Simulation summary

Calculations on GeI3Rb (space group Pna21) with r2SCAN+rVV10 yield a cell volume of 812.8 Å³ and a number of formula units Z of 4. With rev-vdW-DF2, we obtain for NbS2 (space group R3m) a unit cell volume (hexagonal axes) of 339.5 Å³ and a number of atoms in the cell of 18.